MnZn$_{8}$ (I4/mmm, tetragonal) by DFT-r2SCAN → E above hull 24 meV/atom, cohesive energy of the solid 1.69 eV atom⁻¹, density of states at the Fermi level 0.29 per eV per atom, bare linear specific-heat coefficient γ$_{b}$ 6.21 mJ/(mol K²), mass per unit volume 7.58 g/cm^3